Computed values

Q: What does optB88-vdW give for As4BiGa8P2Sb (space group I-42m, tetragonal) (remark: doubtful: it includes the strain energy of another functional's geometry)?
A: The enthalpy of mixing ΔH_mix from the P-4m2 end members Ga4PAs2Sb and Ga4PAs2Bi is 1.241 meV atom⁻¹.